{"formula": "Ta2PdSi2", "sg": "Immm", "xc": "BEEF-vdW", "conventional cell volume (Z = 2) [Å³]": 153.0}
{"formula": "rhombohedral La2Co3Ni", "sg": "R-3m", "xc": "r2SCAN meta-GGA", "conventional cell volume (hexagonal axes) [Å³]": 302.4, "number of atoms in the cell": 18}
{"formula": "cubic Ba4SO3", "sg": "P-43m", "xc": "MACE-MPA-0 (machine-learned potential)", "conventional cell volume [Å³]": 242.5, "number of formula units Z": 1}
{"formula": "Ti2Ga2Al3Ge", "sg": "C222", "xc": "r2SCAN meta-GGA", "conventional cell volume (Z = 2) [Å³]": 247.4}
{"formula": "Hg2SO4", "sg": "P2/c", "xc": "PET-OMat (a learned potential that was trained on PBE), at its own relaxed structure and not DFT's", "conventional cell volume [Å³]": 257.0, "number of atoms in the cell": 14}
{"formula": "monoclinic Al2B4AsP5", "sg": "Cm", "xc": "DFT (PBEsol)", "remark": "doubtful: it relaxed to a cell whose proportions differ from the given one's by over 8%", "conventional cell volume (Z = 2) [Å³]": 350.8}
{"formula": "InAlTe2", "sg": "I4/mcm", "xc": "DFT (PBEsol)", "conventional cell volume [Å³]": 462.6, "number of formula units Z": 4}
{"formula": "Heusler Pd2HfAl", "sg": "Fm-3m", "xc": "r2SCAN0", "conventional cell volume (16 atoms) [Å³]": 258.2}
{"formula": "rhombohedral LaMoN3", "sg": "R-3c", "xc": "r2SCAN meta-GGA", "conventional cell volume (hexagonal axes, Z = 6) [Å³]": 378.9, "volume per atom [Å³]": 12.63}
{"formula": "tetragonal TaVAl6", "sg": "P4/mmm", "xc": "PET-OMAD-S (machine-learned potential)", "conventional cell volume [Å³]": 120.1, "number of atoms in the cell": 8}
{"formula": "HInS2", "sg": "R3m", "xc": "MACE-MPA-0 (machine-learned potential)", "conventional cell volume (hexagonal axes, Z = 3) [Å³]": 262.1}
{"formula": "Au2AgCuIn2", "sg": "C2", "xc": "DFT (PBEsol)", "conventional cell volume [Å³]": 215.6, "number of atoms in the cell": 12}
{"formula": "tetragonal Ca2PdGa7", "sg": "P-4m2", "xc": "DFT (PBEsol)", "conventional cell volume [Å³]": 189.6, "number of formula units Z": 1, "volume per atom [Å³]": 18.96}
{"formula": "rhombohedral SrGaCl3", "sg": "R3c", "xc": "r2SCAN+rVV10", "conventional cell volume (hexagonal axes) [Å³]": 930.9, "number of formula units Z": 6}
{"formula": "YSb3Se6", "sg": "P21/m", "xc": "r2SCAN+rVV10", "conventional cell volume (20 atoms) [Å³]": 538.4}
{"formula": "half-Heusler NbFeBi", "xc": "PET-OMat-S+D3(BJ) (machine-learned potential)", "conventional cell volume [Å³]": 219.0, "number of atoms in the cell": 12}